Simulation summary

Compound, Space group, Theory, CIE L*, CIELAB red-green coordinate a*, Yellowness (b*), C*_ab
OsO2, Pa-3, DFT (r2SCAN), 91, -16, 29, 33
IrTi, "Cmcm, No. 63", DFT (r2SCAN), 79, 1, 0.00, 1
Y4IrIn3, P4/mmm, DFT (r2SCAN), 76, -2, -2, 3
InRhY, "Pnma, No. 62", DFT (r2SCAN), 78, -1, -4, 5
Cu3Pd4As, "I4/mmm, No. 139", DFT (r2SCAN), 83, -2, 9, 9
Ac2SI2, "R-3m, No. 166", r2SCAN+rVV10, 61, -10, 13, 16
ZnBaSi, "P63/mmc, No. 194", DFT (r2SCAN), 65, 10, -3, 10
Zn5Au3Sr2, "Ibam, No. 72", DFT (r2SCAN), 88, 1, 0.00, 1
PdAu2Sn2, C2/c, DFT (r2SCAN), 87, -1, 4, 4
Mo4Ta, "I4/mmm, No. 139", DFT (r2SCAN), 82, 0.00, 1, 2
InAg4Y, "F-43m, No. 216", DFT (r2SCAN), 90, -1, 3, 3
YRuZn, Imma, DFT (r2SCAN), 81, 1, 4, 4
Sc4MgRhIr2, R-3m, DFT (r2SCAN), 75, 4, 17, 17
In2LaGe, "P4mm, No. 99", DFT (r2SCAN), 79, 1, -2, 2
Ga2Au8Cu3, "P2/m, No. 10", DFT (r2SCAN), 89, 3, 13, 14
PtPdLaSr, "Amm2, No. 38", DFT (r2SCAN), 71, 4, -5, 6